{"compound": "Cs4TlCl5 (cesium thallium chloride)", "space_group": "I4", "system": "uniaxial strain ∥ [100]: -1.2%", "method": "DFT-r2SCAN", "lowest ω_opt(Γ) (< 0 if imaginary) [cm-1]": 31.89, "one-third of the trace of the high-frequency dielectric tensor": 2.567, "static refractive index n(0) averaged over directions": 1.602}
{"compound": "Ti-Cu-Ag compound Ti2CuAg3", "space_group": "P-6m2", "system": "(11-20) biaxial strain, ε = +0.75%", "method": "EAM (force field)", "lowest ω_opt(Γ) (< 0 if imaginary) [cm-1]": -40.44}
{"compound": "ordered Ba2SiSe0.5S3.5", "space_group": "P1", "method": "DFT-r2SCAN", "lowest ω_opt(Γ) (< 0 if imaginary) [cm-1]": 52.82, "one-third of the trace of the high-frequency dielectric tensor": 4.503, "static refractive index n(0) averaged over directions": 2.122}
{"compound": "Na-Mg-Bi compound NaMgBi", "space_group": "F-43m", "method": "PET-OMAD-S+D3(BJ) (machine-learned potential)", "lowest ω_opt(Γ) (< 0 if imaginary) [cm-1]": 174.3}
{"compound": "Ta-Pd compound Ta3Pd", "space_group": "Cmmm", "method": "EAM (force field)", "remark": "doubtful: it relaxed to a cell whose proportions differ from the given one's by over 8%", "lowest ω_opt(Γ) (< 0 if imaginary) [cm-1]": 41.36}
{"compound": "Sr-Ag-Ga compound SrAg3Ga", "space_group": "I4mm", "method": "DFT-PBEsol", "lowest ω_opt(Γ) (< 0 if imaginary) [cm-1]": 11.94}
{"compound": "orthorhombic WP", "system": "(010) biaxial strain, ε = +2%", "method": "DFT-PBEsol", "lowest ω_opt(Γ) (< 0 if imaginary) [cm-1]": 116.5}
{"compound": "ordered Ge0.5Sn0.5S0.5Se0.5", "space_group": "Cm", "method": "DFT-PBEsol", "lowest ω_opt(Γ) (< 0 if imaginary) [cm-1]": 51.80}
{"compound": "Ba2MgS2Cl2", "space_group": "I4/mmm", "method": "PET-OMat-S+D3(BJ) (machine-learned potential)", "lowest ω_opt(Γ) (< 0 if imaginary) [cm-1]": 50.63}
{"compound": "CsInRuH6 (cesium indium ruthenium hydride)", "space_group": "P312", "method": "MACE-MPA-0 (machine-learned potential)", "lowest ω_opt(Γ) (< 0 if imaginary) [cm-1]": 23.53}
{"compound": "PbGeSi4", "space_group": "P3m1", "method": "PET-OMAD-S (machine-learned potential)", "lowest ω_opt(Γ) (< 0 if imaginary) [cm-1]": 20.24}
{"compound": "W-Mn-Mo-Al compound WMnMoAl", "space_group": "F-43m", "method": "DFT-PBEsol", "lowest ω_opt(Γ) (< 0 if imaginary) [cm-1]": 169.7}
{"compound": "WCoPt", "space_group": "Imm2", "method": "DFT-PBEsol", "lowest ω_opt(Γ) (< 0 if imaginary) [cm-1]": 123.5}
{"compound": "InSnSb (indium tin antimonide)", "space_group": "P6_3mc", "method": "WC", "lowest ω_opt(Γ) (< 0 if imaginary) [cm-1]": 50.17}
{"compound": "Ni-Cu-In compound Ni2CuIn", "space_group": "P4/mmm", "method": "DFT-r2SCAN", "lowest ω_opt(Γ) (< 0 if imaginary) [cm-1]": 124.6}
{"compound": "Ni2S (nickel sulfide)", "space_group": "Cmcm", "method": "rVV10", "lowest ω_opt(Γ) (< 0 if imaginary) [cm-1]": 116.0}
{"compound": "Ti6O (titanium oxide)", "space_group": "P-31m", "system": "(11-20) biaxial strain, ε = -1%", "method": "DFT-PBEsol", "lowest ω_opt(Γ) (< 0 if imaginary) [cm-1]": 145.6}
{"compound": "KScC2O6", "space_group": "R-3", "method": "SevenNet-0 (machine-learned potential)", "lowest ω_opt(Γ) (< 0 if imaginary) [cm-1]": 88.68}
{"compound": "Pb4CdS3Se2", "space_group": "I4mm", "system": "(110) biaxial strain, ε = +2.25%", "method": "DFT-r2SCAN", "lowest ω_opt(Γ) (< 0 if imaginary) [cm-1]": -66.78}
{"compound": "Ru-Rh-Cd-Sn compound RuRhCdSn", "space_group": "F-43m", "method": "DFT-r2SCAN", "lowest ω_opt(Γ) (< 0 if imaginary) [cm-1]": 160.1}
{"compound": "ordered BaZr0.5Ti0.5N2", "space_group": "P4mm", "system": "+2.4% equibiaxial strain in (001), other strain components zero", "method": "MACE-MPA-0 (machine-learned potential)", "lowest ω_opt(Γ) (< 0 if imaginary) [cm-1]": 65.44}
{"compound": "La2RuTe (lanthanum ruthenium telluride)", "space_group": "R-3m", "method": "DFT-PBEsol", "lowest ω_opt(Γ) (< 0 if imaginary) [cm-1]": -89.96}
{"compound": "Mn2CoAl", "space_group": "F-43m", "system": "+1.5% biaxial strain in the (110) plane", "method": "DFT-r2SCAN", "remark": "doubtful: the run may have ended in a false, metastable or unconverged electronic or spin state", "lowest ω_opt(Γ) (< 0 if imaginary) [cm-1]": 151.3}
{"compound": "SnGe4C", "space_group": "P3m1", "method": "HSEsol", "lowest ω_opt(Γ) (< 0 if imaginary) [cm-1]": 48.55}